KSrAs (space group F-43m) by LDA => volume of the unit cell (Z = 4) 404.2 Å³, volume per atom 33.68 Å³